Calculated properties

Task: estimate the r²SCAN+rVV10 result for CuBa2O3 (Immm, orthorhombic).
Answer: unit-cell volume (12 atoms) 201.3 Å³

Task: estimate the SevenNet-l3i5 (machine-learned potential) result for KInSe2 (R-3m).
Answer: unit cell volume (hexagonal axes, Z = 3) 338.1 Å³

Q: What does r²SCAN+rVV10 give for C10H6Ga2F4N4 (C2/m, monoclinic)?
A: The cell volume V is 599.8 Å³ and the number of formula units Z is 2.

Q: What does r²SCAN give for Sc2SnO (R-3m)?
A: The unit cell volume (hexagonal axes) is 201.4 Å³, the number of atoms in the cell is 12 and the volume per atom is 16.79 Å³.

Q: What does SevenNet-0 (machine-learned potential) give for GaYCl6 (Fm-3m, cubic)?
A: The unit-cell volume is 1032 Å³, the number of atoms in the cell is 32 and the volume per atom is 32.25 Å³.

Q: What does GGA-PBE give for lithium tantalate (C2/c, monoclinic)?
A: The unit cell volume is 493.9 Å³ and the number of atoms in the cell is 40.

Q: What does r²SCAN give for PtAs2 (Pa-3)?
A: The volume of the conventional unit cell (Z = 4) is 217.0 Å³ and the volume per atom is 18.08 Å³.

Task: estimate the r²SCAN result for Na3Cu2IrO6 (C2/m).
Answer: volume of the conventional unit cell 251.3 Å³, number of atoms in the cell 24 and volume per atom 10.47 Å³

Q: What does r²SCAN give for Al2Au2Zr (P4/nmm, tetragonal)?
A: The unit cell volume is 181.3 Å³ and the number of formula units Z is 2.

Q: What does MACE-MPA-0 (machine-learned potential) give for Nb2CrMn (Fm-3m)?
A: The volume of the conventional unit cell (Z = 4) is 235.0 Å³.

Q: What does r²SCAN+U+rVV10 give for Ca2NiTeO6 (P21/c)?
A: The unit-cell volume (Z = 2) is 230.2 Å³.

Task: estimate the GGA-PBE result for TiZrSi2Ge2 (P2, monoclinic).
Answer: volume of the conventional unit cell 198.4 Å³ and number of formula units Z 2

Task: estimate the r²SCAN+rVV10 result for BiYPb3Se3 (Pm-3m, cubic).
Answer: volume of the conventional unit cell 236.4 Å³ and number of atoms in the cell 8

Task: estimate the GGA-PBEsol result for BiCuRhLi (F-43m, cubic).
Answer: unit cell volume (Z = 4) 252.8 Å³

Task: estimate the HSEsol result for cesium lead bromide (Pmmn, orthorhombic).
Answer: cell volume (10 atoms) 370.3 Å³

Q: What does LDA give for B1 aluminum arsenide?
A: The unit cell volume is 141.2 Å³ and the number of formula units Z is 4.